According to AM05, tetragonal CuNbNiTa (P4mm) has a unit cell volume of 57.35 Å³ and a number of formula units Z of 1.
At the DFT-PBEsol level, B6P3AsSb2 (Pm) shows a volume of the unit cell (Z = 1) of 166.6 Å³ and a volume per atom of 13.88 Å³.